DFT results

monoclinic TaSe3 [P21/m]
functional: r²SCAN+rVV10, harmonic
lowest wavenumber of the cell-doubling phonons calculated with r2SCAN (negative if imaginary): 16 1/cm
r2SCAN wavenumber of the highest optical mode at Γ excluding the non-analytical term: 263 1/cm
minimum optical phonon frequency at q = 0 (r2SCAN, imaginary given as negative): 53 1/cm
r²SCAN mean phonon frequency: 159 1/cm
r2SCAN zero-point vibrational energy: 29.6 meV per atom
band-edge frequency ratio f_upper/f_lower of the first phononic bandgap calculated with r2SCAN (1 if no gap exists): 1